First-principles data

intermetallic BaRhCu2 (R3m, rhombohedral) / DFT-r2SCAN / ε2 at 3 eV excluding the intraband (Drude) term: 8.8 / ε2 at 5 eV excluding the intraband (Drude) term: 3.9
calcium platinum aluminum germanide Ca2PtAl4Ge2 (I4/mmm, tetragonal) / DFT-r2SCAN / ε2 at 3 eV excluding the intraband (Drude) term: 19 / ε2 at 5 eV excluding the intraband (Drude) term: 9.3
intermetallic In5Sn2Bi4 (P2/m, monoclinic) / r2SCAN+rVV10 / ε2 at 0.5 eV excluding the intraband (Drude) term: 117 / ε2 at 0.75 eV excluding the intraband (Drude) term: 93 / ε2 at 1 eV excluding the intraband (Drude) term: 71 / ε2 at 1.25 eV excluding the intraband (Drude) term: 53 / ε2 at 1.5 eV excluding the intraband (Drude) term: 44 / ε2 at 2 eV excluding the intraband (Drude) term: 27
intermetallic PtBi4 (C2/c, monoclinic) / r2SCAN+rVV10 / ε2 at 3 eV excluding the intraband (Drude) term: 17 / ε2 at 5 eV excluding the intraband (Drude) term: 5.7
intermetallic Ca3Au8Bi (R3m, rhombohedral) / DFT-r2SCAN / ε2 at 3 eV excluding the intraband (Drude) term: 9.5 / ε2 at 5 eV excluding the intraband (Drude) term: 5.5
intermetallic CaAu8Zn4 (I4/mmm, tetragonal) / DFT-r2SCAN / ε2 at 0.5 eV excluding the intraband (Drude) term: 86 / ε2 at 0.75 eV excluding the intraband (Drude) term: 66 / ε2 at 1 eV excluding the intraband (Drude) term: 53 / ε2 at 1.25 eV excluding the intraband (Drude) term: 36 / ε2 at 1.5 eV excluding the intraband (Drude) term: 26 / ε2 at 2 eV excluding the intraband (Drude) term: 14
Mg4InGa (P4/mmm) / DFT-r2SCAN / ε2 at 0.5 eV excluding the intraband (Drude) term: 66 / ε2 at 0.75 eV excluding the intraband (Drude) term: 32 / ε2 at 1 eV excluding the intraband (Drude) term: 13 / ε2 at 1.25 eV excluding the intraband (Drude) term: 6.9 / ε2 at 1.5 eV excluding the intraband (Drude) term: 3.7 / ε2 at 2 eV excluding the intraband (Drude) term: 4.0
intermetallic Zr4Co3Ga16 (P4/mmm, tetragonal) / DFT-r2SCAN / ε2 at 3 eV excluding the intraband (Drude) term: 20 / ε2 at 5 eV excluding the intraband (Drude) term: 12
silver scandium telluride AgScTe3 (P2_1/m, monoclinic) / r2SCAN+rVV10 / ε2 at 3 eV excluding the intraband (Drude) term: 14 / ε2 at 5 eV excluding the intraband (Drude) term: 6.0
intermetallic Y2IrPtAl4 (Amm2, orthorhombic) / DFT-r2SCAN / ε2 at 3 eV excluding the intraband (Drude) term: 12 / ε2 at 5 eV excluding the intraband (Drude) term: 8.7
zirconium silicide Zr2Si (I4/mcm, tetragonal) / DFT-r2SCAN / ε2 at 3 eV excluding the intraband (Drude) term: 15 / ε2 at 5 eV excluding the intraband (Drude) term: 8.4
intermetallic Fe2NiRh (I4/mmm, tetragonal) / DFT-r2SCAN / ε2 at 0.5 eV excluding the intraband (Drude) term: 18 / ε2 at 0.75 eV excluding the intraband (Drude) term: 12 / ε2 at 1 eV excluding the intraband (Drude) term: 20 / ε2 at 1.25 eV excluding the intraband (Drude) term: 28 / ε2 at 1.5 eV excluding the intraband (Drude) term: 30 / ε2 at 2 eV excluding the intraband (Drude) term: 26
calcium rhodium iridium nitride Ca2RhIrN2 (Pmmm, orthorhombic) / DFT-r2SCAN / ε2 at 0.5 eV excluding the intraband (Drude) term: 34 / ε2 at 0.75 eV excluding the intraband (Drude) term: 24 / ε2 at 1 eV excluding the intraband (Drude) term: 18 / ε2 at 1.25 eV excluding the intraband (Drude) term: 13 / ε2 at 1.5 eV excluding the intraband (Drude) term: 7.9 / ε2 at 2 eV excluding the intraband (Drude) term: 5.0
Zr2CuAu (P4mm) / DFT-r2SCAN / ε2 at 0.5 eV excluding the intraband (Drude) term: 8.2 / ε2 at 0.75 eV excluding the intraband (Drude) term: 9.6 / ε2 at 1 eV excluding the intraband (Drude) term: 24 / ε2 at 1.25 eV excluding the intraband (Drude) term: 26 / ε2 at 1.5 eV excluding the intraband (Drude) term: 24 / ε2 at 2 eV excluding the intraband (Drude) term: 25
calcium platinum germanide Ca2PtGe2 (P4/mbm, tetragonal) / DFT-r2SCAN / ε2 at 3 eV excluding the intraband (Drude) term: 21 / ε2 at 5 eV excluding the intraband (Drude) term: 7.2
intermetallic Hf6PdGa2 (P-62m, hexagonal) / DFT-r2SCAN / ε2 at 0.5 eV excluding the intraband (Drude) term: 58 / ε2 at 0.75 eV excluding the intraband (Drude) term: 32 / ε2 at 1 eV excluding the intraband (Drude) term: 22 / ε2 at 1.25 eV excluding the intraband (Drude) term: 17 / ε2 at 1.5 eV excluding the intraband (Drude) term: 19 / ε2 at 2 eV excluding the intraband (Drude) term: 20
lanthanum indium antimonide LaIn2Sb2 (Cmcm, orthorhombic) / r2SCAN+rVV10 / ε2 at 0.5 eV excluding the intraband (Drude) term: 71 / ε2 at 0.75 eV excluding the intraband (Drude) term: 41 / ε2 at 1 eV excluding the intraband (Drude) term: 34 / ε2 at 1.25 eV excluding the intraband (Drude) term: 26 / ε2 at 1.5 eV excluding the intraband (Drude) term: 25 / ε2 at 2 eV excluding the intraband (Drude) term: 25
intermetallic Sc5ZrPt4 (P4/mmm, tetragonal) / DFT-r2SCAN / ε2 at 3 eV excluding the intraband (Drude) term: 4.8 / ε2 at 5 eV excluding the intraband (Drude) term: 17
intermetallic Sc5Rh3 (Cmmm, orthorhombic) / DFT-r2SCAN / ε2 at 3 eV excluding the intraband (Drude) term: 14 / ε2 at 5 eV excluding the intraband (Drude) term: 9.9
Sc2ZrNiCu2Ga3 (Amm2, orthorhombic) / DFT-r2SCAN / ε2 at 3 eV excluding the intraband (Drude) term: 14 / ε2 at 5 eV excluding the intraband (Drude) term: 8.8
V2CSb (R-3m, rhombohedral) / DFT-r2SCAN / ε2 at 3 eV excluding the intraband (Drude) term: 12 / ε2 at 5 eV excluding the intraband (Drude) term: 14
Ni2Pt3Ga3 (P63/mcm) / DFT-r2SCAN / ε2 at 3 eV excluding the intraband (Drude) term: 10 / ε2 at 5 eV excluding the intraband (Drude) term: 9.1
niobium vanadium boride Nb3V2B6 (Cmmm, orthorhombic) / DFT-r2SCAN / ε2 at 3 eV excluding the intraband (Drude) term: 16 / ε2 at 5 eV excluding the intraband (Drude) term: 12
intermetallic Y3RuZn2 (P4/mmm, tetragonal) / DFT-r2SCAN / ε2 at 3 eV excluding the intraband (Drude) term: 9.5 / ε2 at 5 eV excluding the intraband (Drude) term: 8.5
Ti2PtAgAl2 (P-6m2) / DFT-r2SCAN / ε2 at 3 eV excluding the intraband (Drude) term: 10 / ε2 at 5 eV excluding the intraband (Drude) term: 13
intermetallic Ba3Mg4Ag2 (C2/m, monoclinic) / DFT-r2SCAN / ε2 at 0.5 eV excluding the intraband (Drude) term: 68 / ε2 at 0.75 eV excluding the intraband (Drude) term: 38 / ε2 at 1 eV excluding the intraband (Drude) term: 29 / ε2 at 1.25 eV excluding the intraband (Drude) term: 25 / ε2 at 1.5 eV excluding the intraband (Drude) term: 18 / ε2 at 2 eV excluding the intraband (Drude) term: 10
titanium rhodium boride Ti2Rh6B (Fm-3m, cubic) / DFT-r2SCAN / ε2 at 0.5 eV excluding the intraband (Drude) term: 34 / ε2 at 0.75 eV excluding the intraband (Drude) term: 39 / ε2 at 1 eV excluding the intraband (Drude) term: 35 / ε2 at 1.25 eV excluding the intraband (Drude) term: 23 / ε2 at 1.5 eV excluding the intraband (Drude) term: 24 / ε2 at 2 eV excluding the intraband (Drude) term: 40
intermetallic MgGa6Sn2 (C2/m, monoclinic) / DFT-r2SCAN / ε2 at 3 eV excluding the intraband (Drude) term: 8.2 / ε2 at 5 eV excluding the intraband (Drude) term: 2.1
3R-Nb2CS2 / r2SCAN+rVV10 / ε2 at 3 eV excluding the intraband (Drude) term: 13 / ε2 at 5 eV excluding the intraband (Drude) term: 11
Ni4Rh3 (I4/mmm) / DFT-r2SCAN / ε2 at 0.5 eV excluding the intraband (Drude) term: 104 / ε2 at 0.75 eV excluding the intraband (Drude) term: 75 / ε2 at 1 eV excluding the intraband (Drude) term: 60 / ε2 at 1.25 eV excluding the intraband (Drude) term: 50 / ε2 at 1.5 eV excluding the intraband (Drude) term: 40 / ε2 at 2 eV excluding the intraband (Drude) term: 24
La2Ir2Si2B (C2/m, monoclinic) / DFT-r2SCAN / ε2 at 3 eV excluding the intraband (Drude) term: 11 / ε2 at 5 eV excluding the intraband (Drude) term: 9.9
BaAuSn4 (Cmcm) / DFT-r2SCAN / ε2 at 0.5 eV excluding the intraband (Drude) term: 63 / ε2 at 0.75 eV excluding the intraband (Drude) term: 48 / ε2 at 1 eV excluding the intraband (Drude) term: 41 / ε2 at 1.25 eV excluding the intraband (Drude) term: 33 / ε2 at 1.5 eV excluding the intraband (Drude) term: 31 / ε2 at 2 eV excluding the intraband (Drude) term: 26